Simulation summary

Compound, Symmetry, Case, measured, Theory, Remark, Result
GdPd2Au3, Imm2, -, -, r2SCAN meta-GGA, -, local magnetic moment on Gd 7.05 μB; local magnetic moment on Pd -0.03 μB
"cubic GaAs(100) with a cubic PbTiO3(100) overlayer, fit 2", -, -, -, r2SCAN+rVV10 with HSE06 band edges, -, VBO (PbTiO3 relative to GaAs) -1.87 eV; CBO (PbTiO3 relative to GaAs) -0.465 eV
Ag1 Cu1 Na4 P2, C2/m, -, -, r2SCAN meta-GGA, -, Cu 3d PDOS per atom integrated over occupied states 9.8; occupied Cu 3d band center relative to the valence band maximum -2.42 eV; Ag 4d PDOS per atom integrated over occupied states 9.8; occupied Ag 4d band center relative to the valence band maximum -4.75 eV; P 3p PDOS per atom integrated over occupied states 4.5; occupied P 3p band center relative to the valence band maximum -1.83 eV
CaAgAu2, P4/mmm, -, -, r2SCAN meta-GGA, -, orbital-resolved DOS at E_F for Ca 3d (eV⁻¹ per Ca atom) 0.31; orbital-resolved DOS at E_F for Ag 4d (eV⁻¹ per Ag atom) 0.024; orbital-resolved DOS at E_F for Au 5d (eV⁻¹ per Au atom) 0.044
In1 Rb1 S2, R-3m, -, -, AM05, -, wavenumber of the lowest-lying optical phonon at the Brillouin zone centre (negative if imaginary) 69.24 cm⁻¹
Am1 Fe2 O9 Ra3, P-3m1, -, -, r2SCAN+U, -, Fe 3d PDOS per atom integrated over occupied states 5.7; occupied Fe 3d band center relative to the valence band maximum -5.45 eV; Am 6d PDOS per atom integrated over occupied states 1.7; occupied Am 6d band center relative to the valence band maximum -3.56 eV; Am 5f PDOS per atom integrated over occupied states 5.8; occupied Am 5f band center relative to the valence band maximum -1.69 eV
Fe3 Si2 V1, P-3m1, -, -, r2SCAN meta-GGA, -, electric field gradient V_zz at V 0.11 ×10²¹ V/m²; EFG asymmetry parameter η at the V site 0.01; unsigned quadrupole coupling constant (QCC) of V 0.141 MHz; highest V NQR frequency 0.030 MHz
La5 Mn1 O16 Os3, P-1, -, -, r2SCAN+U, -, La 5d PDOS per atom integrated over occupied states 1.1; occupied La 5d band center relative to the valence band maximum -4.07 eV; La 4f PDOS per atom integrated over occupied states 0.2; occupied La 4f band center relative to the valence band maximum -3.04 eV; Mn 3d PDOS per atom integrated over occupied states 5.1; occupied Mn 3d band center relative to the valence band maximum -2.63 eV
Ba3 O1 Si1, Pnma, electrons as charge carriers, -, HSE06+SOC, -, S at carrier concentration 1e+18 cm⁻³ and T = 300 K -381 μV K⁻¹; S at carrier concentration 1e+19 cm⁻³ and T = 300 K -196 μV K⁻¹; S at carrier concentration 1e+20 cm⁻³ and T = 300 K -75 μV K⁻¹; S at carrier concentration 1e+21 cm⁻³ and T = 300 K -33 μV K⁻¹
MgGe(SO4)3, R3c, -, -, r2SCAN meta-GGA, -, highest longitudinal piezoelectric constant e 0.20 C/m2; maximum longitudinal piezoelectric strain coefficient 3.0 pC/N; maximum shear piezoelectric coefficient d 5.6 pC/N; magnitude of the hydrostatic piezoelectric strain constant 0.3 pC/N; maximum longitudinal g coefficient 53.2 mV m/N; largest squared electromechanical coupling coefficient for thickness vibration 0.7 %
B2 In1 Ir3, Pmma, Mössbauer hyperfine parameters of 193Ir, -, r2SCAN meta-GGA, -, site-averaged isomer shift δ_IS (rel. to Ir metal) -0.84 mm/s
chalcopyrite ZnSiSb2, -, point defect Al_Si, -, HSE06 hybrid DFT, -, (0/-) level relative to the valence band maximum 0.01 eV; (0/-) level's depth below the conduction band minimum 1.16 eV
Ag2 Te3 Ti1, C2/m, -, -, r2SCAN+rVV10, -, E(VB) − E(VB−1) 0.36 eV
Li4Hf3S8, R-3m, -, -, HSE06 hybrid DFT, -, calculated minimum direct energy gap 2.18 eV; calculated E_gap with SO coupling 2.11 eV; calculated lowest direct bandgap including spin-orbit interaction 2.11 eV
glassy LaTaHfOx (La:Ta:Hf = 85:9:6), -, -, -, r2SCAN with HSE06's shift, a learned potential made the glass, calculated E_g (Tauc) 4.984 eV; real part of the refractive index at 633 nm 2.080
Br2 Cl4 Ti3, P3m1, -, -, SevenNet-0+D3(BJ) (machine-learned potential), -, formation energy per atom -1.5 eV per atom
Co4 Ge6 Mg1, I-42m, -, -, r2SCAN meta-GGA, -, avg. Bader charge (Mg) 1.63 e; avg. Bader charge (Co) -0.43 e; avg. Bader charge (Ge) 0.01 e
Ca2 O7 Ta2, C2/m, point defect Ni_Ta, -, r2SCAN with HSE06 band edges, further charges may be stable, "E_ZPL (electron capture, initial charge -1) 3.34 eV; structural relaxation energy after a defect of charge -1 captures an electron 0.82 eV; mean phonon energy of the q → q − 1 electron-capture transition with q = -1 74 meV; lower bound on the HR factor for electron capture at charge -1 11.1; classical energy barrier to non-radiative electron capture by the defect in charge state -1 1.93 eV; PL band maximum ħω_max for radiative capture of a CBM electron in charge state -1 2.52 eV"
FeB4, Pnnm, -, -, r2SCAN meta-GGA, -, √⟨u_a²⟩ of Fe at 298 K 0.055 angstrom; r.m.s. amplitude of vibration of iron parallel to the b axis at 298 K 0.044 angstrom; square root of the c-axis mean-square displacement (MSD) of Fe at 298 K 0.052 angstrom; √⟨u_a²⟩ of B at 298 K 0.066 angstrom; r.m.s. amplitude of vibration of boron parallel to the b axis at 298 K 0.056 angstrom; square root of the c-axis mean-square displacement (MSD) of B at 298 K 0.062 angstrom
hexagonal YCu5(10-10) on orthorhombic Cu3Ge(001), -, -, -, r2SCAN+rVV10, -, work of separation W_sep 2.93 J m-2; shortest nearest-neighbour distance across the interface 2.40 angstrom; work function difference (YCu5 minus Cu3Ge) -1.28 eV
stannite Cu2ZnGeS4, I-42m, "point defect Cd_Zn, 1 in every 5 substituted", "undoped Cu2ZnGeS4 (stannite, I-42m): band gap = 2.25 eV (300 K, direct)", HSE12s+SOC, -, calculated largest eigenvalue gap in the neighborhood of the Fermi level 1.979 eV; calculated HOMO-LUMO energy gap ΔE_HL 1.979 eV
Mn1 O5 Zn4, P3m1, -, -, HSE06 hybrid DFT, -, calculated electronic band gap 1.4 eV
ZnSiN2, I-42d, -, -, G₀W₀@r2SCAN (with r2SCAN's spin-orbit coupling added), -, calculated G0W0+SOC direct band gap 5.31 eV; calculated difference between the direct and fundamental band gaps (G0W0+SOC) 0.18 eV
AuPO4, I-4, -, -, r2SCAN meta-GGA, -, calculated minimum direct energy gap 2.31 eV; calculated E_gap with SO coupling 2.03 eV
Si1 Ta4 Zn1, I422, -, -, r2SCAN meta-GGA, -, modulus of rigidity 139 GPa; E 343 GPa; lateral contraction ratio ν 0.23; volumetric mass density 13.9 g/cm^3; K 215 GPa; A_U 0.18
Ga3 In1 Pt4 Y2, P-4m2, "neutral point defect In_Pt (site 2 of 3), 30 atoms per supercell, pure elements as reference", -, r2SCAN+SOC, doubtful: it includes the strain energy of another functional's geometry, defect formation energy 1.7 eV
Pb2SnSTeSe, Cm, -, -, DFT-LDA, doubtful: it includes the strain energy of another functional's geometry, mixing energy relative to Pb2SnSTe2 and Pb2SnSSe2 in the P3m1 structure 14.50 meV/atom
Cu4 Hf3 Zn2, C2/m, -, -, r2SCAN meta-GGA, -, compression modulus 117 GPa
Ba2 Cr1 Nb1 O6, P63/mmc, "(10-10) slab, outermost layer 2 O, subsurface half a plane of Ba2Cr4O2 and 4 O, from the bulk band edges", -, r2SCAN+U, -, surface electron affinity χ 2.3 eV
ZnBeTe2, Pmn21, "Be on Zn's site, in the growth that favours it most", -, r2SCAN+rVV10 with HSE06 band edges, -, formation energy at the VBM for charge state 0 0.03 eV
Hf2TiS5Se, -, "neutral S vacancy (site 3 of 5) in a sheet, 27-atom cell", -, r2SCAN meta-GGA, -, net spin magnetization integrated over the cell 2 μB; largest on-site spin moment 0.472 μB
Cr1 Ni1 Pt2, Pmmm, -, -, r2SCAN meta-GGA, -, DOS(E_F) (with SOC) 0.86 per eV per atom; cohesive energy with SOC 4.87 eV per atom